Computed values

1. CsPuSeF2 in Cmcm: r2SCAN+rVV10 states at the Fermi level 0.032 per eV per atom